| Crystal | Symmetry | Functional | Result |
|---|---|---|---|
| GeSnO₄ | P2₁/c | r²SCAN | unit cell volume (12 atoms) 127.6 Å³ |
| YSc₃InN₅ | Cmmm | GGA-PBEsol | unit cell volume 487.0 Å³; number of formula units Z 4; volume per atom 12.17 Å³ |
| Ba₂MgSi | Amm2 | vdW-DF2 | unit cell volume 313.4 Å³; number of formula units Z 2; volume per atom 39.17 Å³ |
| Hf₃VPt₄ | I4mm | r²SCAN | unit cell volume (Z = 2) 281.0 Å³; volume per atom 17.56 Å³ |
| NbVMo₂B₄ | Amm2 | r²SCAN | unit cell volume (Z = 2) 164.1 Å³ |
| AgGaNBr | R3m | GGA-PBEsol | unit cell volume (hexagonal axes, Z = 3) 203.1 Å³; volume per atom 16.92 Å³ |
| Cu₂InBS₄ | I4̄ | GGA-PBEsol | unit cell volume 273.3 Å³; number of atoms in the cell 16 |
| CsSr₂ReO₆ | Pc | r²SCAN | unit cell volume (20 atoms) 314.8 Å³ |